According to DFT-PBEsol, Zr3N (space group R-3c) has a bulk modulus B$_0$ of 142 GPa.